Compound  Space group  Functional  Remark  Result
TaP  P6<sub>3</sub>/mmc  r2SCAN  -  cell volume V 62.72 Å³; number of atoms in the cell 4
(SBrF<sub>2</sub>)(AsF<sub>6</sub>)  P2<sub>1</sub>  r²SCAN+D4  -  unit cell volume 357.9 Å³; number of atoms in the cell 22
tetragonal BaTiO3  P4mm  SevenNet-0 (machine-learned potential)  -  unit cell volume 67.90 Å³; number of atoms in the cell 5
In<sub>2</sub>Ga<sub>2</sub>As<sub>3</sub>Sb  Fmm2  SCAN+rVV10  -  unit-cell volume 853.5 Å³; number of atoms in the cell 32; volume per atom 26.67 Å³
FeGeO<sub>3</sub>  Pmma  rVV10  doubtful: two programs disagree under rVV10  unit cell volume 120.2 Å³; number of formula units Z 2
Mg3Au2Hg  P4/mmm  r2SCAN  -  volume of the unit cell 110.2 Å³; number of atoms in the cell 6
KLiTa<sub>2</sub>O<sub>6</sub>  Cmmm  PBE  -  volume of the unit cell 253.4 Å³; number of atoms in the cell 20; volume per atom 12.67 Å³
BaAl2HfO6  R32  PBE  -  volume of the conventional unit cell (hexagonal axes, Z = 3) 335.5 Å³; volume per atom 11.18 Å³
Rb<sub>3</sub>BiF<sub>6</sub>  P-31c  r2SCAN  -  unit-cell volume 487.8 Å³; number of atoms in the cell 20
Sc<sub>6</sub>AlGaO<sub>2</sub>  Fmmm  HSE06  -  unit-cell volume 680.2 Å³; number of atoms in the cell 40
Mg<sub>2</sub>AgO<sub>6</sub>Br  R3  SevenNet-l3i5 (machine-learned potential)  -  unit cell volume (hexagonal axes, 30 atoms) 338.0 Å³
Ga<sub>3</sub>Al<sub>4</sub>P<sub>6</sub>As  R3m  PET-MAD-S 1.6 (machine-learned potential)  -  conventional cell volume (hexagonal axes) 871.0 Å³; number of atoms in the cell 42; volume per atom 20.74 Å³